PBEsol+DMFT at 600 K with no U on the anions, paramagnetic, from the conductivity under 0.5 eV gives FeInO3 [Pnma] (double counting: following, bands: pbesol, kelvin: 600, wavelength: 633) (remark: as a metal, which may be false) a DMFT plasma frequency from the optical conductivity below 0.5 eV of 0.40 eV.